formula & space group & method & result \\
\hline
SnSeO$_5$ & C2/c, #15 & PBEsol & volume of the unit cell 404.0 Å³; number of atoms in the cell 28; volume per atom 14.43 Å³ \\
Ag$_2$As$_2$S$_3$Se$_3$ & Cm, #8 & LDA & volume of the unit cell 418.8 Å³; number of formula units Z 2 \\
VSnS$_4$ & Cmmm, #65 & PBEsol & volume of the unit cell 242.4 Å³; number of atoms in the cell 12 \\
Al4Sb3As & R-3m & PET-OMAD-S (machine-learned potential) & volume of the unit cell (hexagonal axes) 520.1 Å³; number of formula units Z 3 \\
Ta$_2$ZnGa$_3$ & R-3m, #166 & vdW-DF2 & volume of the unit cell (hexagonal axes) 298.4 Å³; number of formula units Z 3 \\
SrGa$_2$Sn$_2$ & I4/mmm, #139 & r²SCAN & volume of the unit cell 267.0 Å³; number of formula units Z 2; volume per atom 26.70 Å³ \\
B$_5$H$_9$ & I4mm, #107 & optB88-vdW & volume of the unit cell 243.8 Å³; number of formula units Z 2; volume per atom 8.706 Å³ \\
TbOF & Cmme & PBEsol+U & volume of the unit cell 141.6 Å³; number of formula units Z 4 \\
gamma-Y$_2$Si$_2$O$_7$ & P2$_1$/c, #14 & r²SCAN & volume of the unit cell 283.9 Å³; number of formula units Z 2 \\
Ba$_2$LaTaO$_6$ & R-3, #148 & HSE06 & volume of the unit cell (hexagonal axes) 483.0 Å³; number of atoms in the cell 30; volume per atom 16.10 Å³ \\
KAlTe$_2$ & I4/mcm, #140 & HISS & volume of the unit cell 521.1 Å³; number of formula units Z 4; volume per atom 32.57 Å³ \\
monoclinic W2NbGeSi5 & Cm & PBE & volume of the unit cell (Z = 2) 257.9 Å³ \\
Pd$_8$GaGe$_2$ & Immm, #71 & r²SCAN & volume of the unit cell 330.9 Å³; number of formula units Z 2; volume per atom 15.04 Å³ \\
CsCa$_4$As$_3$ & P4/mmm, #123 & PBEsol & volume of the unit cell (8 atoms) 279.9 Å³ \\
Fe$_4$CoSi & P4/mmm, #123 & r²SCAN & volume of the unit cell 66.90 Å³; number of formula units Z 1 \\
Cd$_3$GeS$_4$ & R3m, #160 & PBE & volume of the unit cell (hexagonal axes) 497.8 Å³; number of atoms in the cell 24 \\